First-principles data

ZnInGaSe2S2 in C2 by r²SCAN => mean phonon frequency (Zn) 143 cm-1, mean phonon frequency (In) 126 cm-1, mean phonon frequency (Ga) 181 cm-1, mean phonon frequency (Se) 153 cm-1, mean phonon frequency (S) 254 cm-1
Fe₂TiO₅ in C2/c by r²SCAN+U => mean phonon frequency (Fe) 246 cm-1, mean phonon frequency (Ti) 281 cm-1, mean phonon frequency (O) 435 cm-1